Within DFT (r2SCAN), monoclinic Nb3Ta8 (C2/m) is found to have a unit-cell volume (Z = 2) of 396.9 Å³ and a volume per atom of 18.04 Å³.